First-principles data

AgNiC$_{4}$N$_{4}$ (Cmcm, no. 63) by PBEsol+SOC -> net moment per formula unit 0.00 μB